Computed values

[r²SCAN+rVV10] triclinic C₁₄H₁₆AuS₆ (No. 2): perceptual lightness L* = 43, a* (CIELAB colour) = 0.00, b* value = -7, C*ab = 7